{"formula": "Pu7AsCl12", "sg": "R-3", "xc": "r2SCAN+U", "energy above the ground-state hull [meV per atom]": 36, "Fermi-level density of states [per eV per atom]": 0.37, "bare Sommerfeld coefficient [mJ/(mol K²)]": 17.2, "mass per unit volume [g cm⁻³]": 5.51, "density of states at the Fermi level with spin-orbit coupling [per eV per atom]": 0.73}
{"formula": "AgMnCrS4", "sg": "Imma", "xc": "r2SCAN meta-GGA", "energy above the ground-state hull [meV per atom]": 0.0, "E_coh per atom [eV/atom]": 3.83, "Fermi-level density of states [per eV per atom]": 0.13, "bare Sommerfeld coefficient [mJ/(mol K²)]": 2.17, "mass per unit volume [g cm⁻³]": 4.37}